When MgMnV4O12 in C2, no. 5 is calculated with HSE06, the max abs(m) in Mn atomic spheres is 4.16 μB.